Computed values

orthorhombic BaNiSn$_2$ (Cmmm) | r2SCAN | shortest Ni–Ni bond length: 2.47 Å | shortest Ni–Sn bond length: 2.58 Å | shortest Ba–Sn bond length: 3.54 Å
Sc2Cu3 (Fdd2) | r2SCAN | shortest Cu–Cu bond length: 2.41 Å | shortest Sc–Cu bond length: 2.69 Å
triclinic Ba$_6$Nb$_2$O$_{11}$ (P1) | r2SCAN | shortest Nb–O bond length: 1.89 Å | shortest Ba–O bond length: 2.56 Å
MgMn6P4 (P-6m2) | r2SCAN | shortest Mn–P bond length: 2.31 Å | shortest Mg–P bond length: 2.74 Å
Na2YPuO4 (P2/m) | r²SCAN+U | shortest Y–O bond length: 2.29 Å | shortest Pu–O bond length: 2.36 Å | shortest Na–O bond length: 2.51 Å
orthorhombic Sc$_3$ZnN (Cmmm) | r2SCAN | shortest Sc–N bond length: 2.16 Å | shortest Sc–Zn bond length: 3.01 Å
rhombohedral Sc$_2$PdAl$_3$ (R$\bar{3}$m) | r2SCAN | shortest Pd–Al bond length: 2.62 Å | shortest Sc–Al bond length: 3.06 Å
monoclinic Ba$_4$Ir$_3$O$_{10}$ (P2$_1$/c) | r2SCAN | shortest Ir–O bond length: 1.94 Å | shortest Ba–O bond length: 2.60 Å